DFT results

Calculations on Mn2Co5Ir13 (P3m1) with r2SCAN (remark: the magnetic order is undecided) yield a magnetization M of 0.62 μB/atom.